| crystal | space group | case | functional | remark | result |
|---|---|---|---|---|---|
| DyFeC2 | Amm2 | - | DFT (r2SCAN) | - | volume per atom 12.3 Å3/atom |
| CdPbO3 | No. 62 | - | DFT (r2SCAN) | - | energy spacing of the two uppermost valence bands 0.00 eV |
| InNa6Br8 | No. 225 | - | r²SCAN+rVV10 | - | dNN(In–Br) 2.91 Å; dNN(Na–Br) 2.95 Å |
| FeMnLa2O6 | No. 12 | - | r²SCAN+U | - | dNN(Mn–O) 1.94 Å; dNN(Fe–O) 1.98 Å; dNN(La–O) 2.35 Å |
| C5H7ClNO4PZn | No. 14 | - | r²SCAN+rVV10 | - | C11 34.9 GPa; C12 18.0 GPa; C13 16.2 GPa; C22 34.4 GPa; C23 23.7 GPa; C33 34.4 GPa |
| BaZnAs2O7 | P21/c | - | DFT (r2SCAN) | - | distance to the convex hull 0.0 meV atom⁻¹; cohesive energy of the solid 4.55 eV per atom; ρ 4.78 g/cm^3 |
| NiLaPO | No. 129 | - | DFT (r2SCAN) | - | lanthanum 5d density of states at the Fermi energy per eV per lanthanum atom 0.13; lanthanum 4f density of states at the Fermi energy per eV per lanthanum atom 0.047; nickel 3d density of states at the Fermi energy per eV per nickel atom 0.56; phosphorus 3p density of states at the Fermi energy per eV per phosphorus atom 0.47; oxygen 2p density of states at the Fermi energy per eV per oxygen atom 0.032 |
| amorphous Ta82Ti18 oxide | - | - | r²SCAN+rVV10 | a learned potential made the glass | glass-limit thermal conductivity at 300 K from Cahill's formula 0.76 W/mK; Cahill-Pohl lower limit to the thermal conductivity at high T 0.82 W/mK; P-wave velocity VP 3.96 km/s; shear-wave velocity VS 2.24 km/s |
| Am2(C2O4)3·6H2O | No. 2 | - | r²SCAN+rVV10 | - | mean net atomic charge of Am from Bader analysis 2.27 e; mean net atomic charge of H from Bader analysis 0.64 e; mean net atomic charge of C from Bader analysis 1.75 e; mean net atomic charge of O from Bader analysis -1.26 e |
| Sr3InB3O9 | No. 148 | 300 K | DFT (r2SCAN) | - | lattice contribution to the thermal conductivity along a within one grain of size 100 nm 1.4 W/mK; intragrain lattice thermal conductivity along b for a grain size of 100 nm 1.4 W/mK; κL along c in a single 100 nm grain 1.8 W/mK |
| xenon | No. 225 | - | SCAN+rVV10 | - | volume per atom 58.4 Å3/atom |
| silver dicyanamide | No. 62 | under biaxial strain of +2% in the (001) plane | DFT (r2SCAN) | - | minimum optical phonon frequency ω_min at the Γ point (imaginary modes negative) -33.48 1/cm; relative permittivity εr (electronic contribution, averaged over directions) 3.383; static refractive index n(0) averaged over directions 1.839 |